Simulation summary

We ran r2SCAN+rVV10 on Ti₄O₅ [I4/m, tetragonal] and found that its volume of the unit cell (Z = 2) is 178.9 Å³ and its volume per atom is 9.940 Å³.
When Lu4Nb3O12(AsO4) [C2] is calculated with r²SCAN, the volume of the unit cell (48 atoms) is 564.5 Å³.
We ran HSE06 on V₆NiBi₂ [P6̄2m, hexagonal] and found that its volume of the unit cell (Z = 1) is 141.1 Å³.
When Mg₂InGa [P4/mmm, tetragonal] is calculated with r²SCAN, the volume of the unit cell is 82.55 Å³ and the number of formula units Z is 1.